Q: What does vdW-DF2 give for BaPb2Te3 (space group #164)?
A: The volume is 41.6 Å³/atom.

Task: estimate the r2SCAN meta-GGA result for Nb2Co4AlGa (space group #123) (ordered, space group P4/mmm, 33% unlike pairs).
Answer: volume 12.6 Å³/atom